SrAuIn2Ge [I4mm] by BEEF-vdW => conventional cell volume (10 atoms) 263.5 Å³
NaCaCdSb [F-43m] by PBEsol => conventional cell volume 421.1 Å³, number of atoms in the cell 16
hexagonal ZrO [P-62m] by LDA => conventional cell volume (6 atoms) 74.14 Å³
C15 CaIr₂ [Fd3̄m] by PET-OMAD-S (machine-learned potential) => conventional cell volume (24 atoms) 419.2 Å³
Mg₂CdZnTe₄ [Pm] by r2SCAN => conventional cell volume 262.0 Å³, number of formula units Z 1
Rb₂TeS₄ [P2₁/c] by r2SCANh => conventional cell volume 943.3 Å³, number of formula units Z 4
Ca₁₂Al₁₄O₃₃ [I4̄] by PBE+D3 => conventional cell volume (118 atoms) 1726 Å³
Ti4Ni3Ag5Al4 [P-43m] by EAM (force field) => conventional cell volume (16 atoms) 267.4 Å³